We ran the RPA on formation and cohesion (on r2SCAN's orbitals) on MnNiSi₂ (P2₁, no. 4) and found that its RPA atomization energy per atom is 4.24 eV per atom.

We ran the RPA on formation and cohesion (on r2SCAN's orbitals) on Y₃In₂ (P4/mbm, no. 127) and found that its RPA atomization energy per atom is 4.00 eV per atom.

We ran the RPA on formation and cohesion (on r2SCAN's orbitals) on orthorhombic SiP₂ (Pbam, no. 55) and found that its RPA atomization energy per atom is 3.87 eV per atom and its RPA formation energy is -0.15 eV per atom.

When FeB-type ZrSi is calculated with the RPA on formation and cohesion (on r2SCAN's orbitals), the RPA atomization energy per atom is 6.13 eV per atom.

When BaGe2P2 (P42mc) is calculated with the RPA on formation and cohesion (on r2SCAN's orbitals), the RPA atomization energy per atom is 3.85 eV per atom and the RPA formation energy is -0.61 eV per atom.

When Mg₃SbN (Pm-3m, no. 221) is calculated with the RPA on formation and cohesion (on r2SCAN's orbitals), the RPA atomization energy per atom is 3.11 eV per atom and the RPA formation energy is -0.79 eV per atom.

We ran the RPA on formation and cohesion (on r2SCAN's orbitals) on BaMg2S3 (Immm) and found that its RPA atomization energy per atom is 4.08 eV per atom and its RPA formation energy is -1.96 eV per atom.